[DFT-PBEsol] CoBe4Si (F-43m, no. 216): unit cell volume = 200.4 Å³, number of atoms in the cell = 24
[PET-OMat-S (machine-learned potential)] SiSn (I2_13, no. 199): conventional cell volume = 390.9 Å³, number of formula units Z = 8
[PET-MAD-S 1.6 (machine-learned potential)] Mo5Al3 (I4/mcm): conventional cell volume (32 atoms) = 487.7 Å³
[DFT-r2SCAN] Sc2CS (R-3m, no. 166): unit cell volume (hexagonal axes) = 183.1 Å³, number of formula units Z = 3